compound & space group & case & functional & remark & result \\
\hline
CrGeMoO$_6$ & P4$_2$nm, tetragonal & - & r2SCAN+U shifted to the HSE06 gap & - & n$_o$(589 nm) 2.56; index of refraction along c at a wavelength of 589 nm 2.61 \\
AgTi$_3$ & Pm-3m, cubic & - & PBEsol & - & lowest zone-center optical phonon frequency (negative if imaginary) 155.5 cm⁻¹ \\
Ge4 S1 Se1 Te2 & No. 160 & - & r2SCAN & - & lowest zone-center optical phonon frequency (negative if imaginary) 40.97 cm⁻¹ \\
Mo$_{10}$Ag$_6$O$_{33}$ & P-1, triclinic & V$_{\mathrm{Mo}}$ center, site 2i at 0.18 -0.0 0.68 & r2SCAN with HSE06 band edges & further charges may be stable & (-1/-2) double acceptor level above the valence band 0.83 eV; (-1/-2) double acceptor level below the conduction band 2.29 eV; (-2/-3) triple acceptor level above the valence band 2.13 eV; (-2/-3) triple acceptor level below the conduction band 0.99 eV; (-3/-4) transition level above the valence band 2.41 eV; (-3/-4) transition level below the conduction band 0.71 eV \\
Ba2Bi2O5 & P21/c & interstitial H & HSE06 & - & (+1/-1) transition level above the valence band 2.62 eV; (+1/-1) transition level below the conduction band 0.38 eV \\
TlMgF$_3$ fluoroperovskite & - & at 8 GPa & r2SCAN+SOC & - & theoretical band gap E$_g$ 4.3 eV \\
Zn$_2$TeSe & P-4m2, tetragonal & - & r2SCAN & - & powder d$_{eff}$ 29.3 pm/V; maximum SHG coefficient d for parallel pump and harmonic polarizations 40.0 pm/V; Miller's delta 0.124 pm/V \\
VFeTe$_3$ & P2$_1$/m, monoclinic & - & r2SCAN+rVV10 & - & single-crystal elastic constant C46 -3.3 GPa \\
As$_8$Te$_3$ & C2/m, monoclinic & V$_{\mathrm{As}}^{×}$ center (site 4 of 4), 33-atom cell & HSE06+D3(BJ) & doubtful: the average over energy may be far from the value at the Fermi level itself, and can even change the other way & near-Fermi-level density of states (DOS, window half-width ≈ 0.4 eV) 0.226 states/eV per atom \\
Zr3Pt3Al2Ga & Amm2 & - & optB88-vdW & doubtful: it includes the strain energy of another functional's geometry & ΔH$_{mix}$ relative to ZrPtGa (P-62m) and ZrPtAl (P-62m) -0.596 meV atom⁻¹ \\
InP(100) (F-43m)/CuBr(100) (F-43m) interface, coincidence cell 2 & - & - & r2SCAN+rVV10 & - & shortest interfacial contact distance 2.16 angstrom \\
Cr$_3$AlZn$_2$S$_8$ & R-3m, rhombohedral & - & r2SCAN & - & 298 K rms displacement ⟨u_c²⟩^(1/2) of sulfur atoms 0.076 angstrom; root-mean-square displacement of sulfur perpendicular to the c axis at 298 K 0.076 angstrom \\
Nb$_2$V & I4/mmm, tetragonal & on the lattice of VMo2 & r2SCAN & - & near-Fermi-level density of states (DOS, window half-width ≈ 0.2 eV) 1.324 states/eV per atom; average electron speed at the Fermi level 4.572 10⁵ m/s \\
ζ-Ta4C3 & R-3m & (10-17) surface & r2SCAN & - & WF 3.9 eV \\
WAu$_2$S$_4$ & I-42m, tetragonal & - & SG4 & - & m$_e$* 0.46 m_e \\
NiCo$_7$P$_4$ & Pm, monoclinic & - & r2SCAN & - & single-crystal elastic constant C46 2.6 GPa \\